Crystal, Space group, Method, Remark, Result
L12 Pd₃Pu, Pm3̄m, LDA (VWN), not the ground state, total magnetic moment 0.00 μB/formula unit
KGaMo2O8, P-3, r²SCAN, -, magnetic moment 0.00 μB/formula unit
CrSCl, Pmmn, r2SCAN+rVV10, the magnetic order is undecided, total magnetic moment 3.0 μB per formula unit
Ba12Sr5RhU6O36, P-1, HSE06, -, magnetic moment per formula unit 1.00 μB